Calculated properties

Within r2SCAN, ZnRuY2 in P4/mmm is found to have a unit cell volume (4 atoms) of 83.36 Å³ and a volume per atom of 20.84 Å³.
Li5Pd in P-62m was studied in vdW-DF3-opt2, where its unit cell volume equals 94.47 Å³ and its number of formula units Z equals 1.
Cr3Mo3W6C7N5 in P1 was studied in r2SCAN, where its unit cell volume equals 234.3 Å³ and its number of formula units Z equals 1.
Sn11Ge12TeO48 in Cmmm was studied in B3LYP, where its unit cell volume equals 1585 Å³ and its number of atoms in the cell equals 144.
Within r2SCAN, Cu2AgAsSe3S in Cm is found to have a unit cell volume (16 atoms) of 350.1 Å³.
CdZnSn2O6 in R3 was studied in PBEsol, where its unit cell volume (hexagonal axes) equals 366.1 Å³ and its number of formula units Z equals 3.
TaZrN2 in P-62m was studied in r2SCAN, where its unit cell volume equals 138.0 Å³ and its number of atoms in the cell equals 12.
Within AM05, CoPtSi2 in Pmn21 is found to have a unit cell volume of 105.1 Å³ and a number of formula units Z of 2.
Within PBEsol, CuAg2 in P4/nmm is found to have a unit cell volume (Z = 2) of 89.38 Å³.
Li2Au3F6 in C2/m was studied in PBEsol (remark: doubtful: it relaxed to a cell whose proportions differ from the given one's by over 8%), where its unit cell volume equals 279.2 Å³ and its number of formula units Z equals 2.
Within r2SCAN, potassium cyanide (KCN) in Pmmn is found to have a unit cell volume of 135.4 Å³, a number of formula units Z of 2 and a volume per atom of 22.57 Å³.
AlB2N3 in Fmm2 was studied in rev-vdW-DF2, where its unit cell volume equals 261.4 Å³ and its number of formula units Z equals 4.
Zn5Mg3S5Se3 in P3m1 was studied in r2SCAN, where its unit cell volume equals 350.6 Å³ and its number of formula units Z equals 1.
hcp lithium in P63/mmc was studied in PBEsol, where its unit cell volume (2 atoms) equals 40.16 Å³ and its volume per atom equals 20.08 Å³.
Within PET-OMat-S (machine-learned potential), TaNSe in P4/nmm is found to have a unit cell volume (Z = 2) of 85.00 Å³.
Within PET-OMat-S+D3(BJ) (machine-learned potential), K4OI2 in I4/mmm is found to have a unit cell volume of 477.2 Å³ and a number of formula units Z of 2.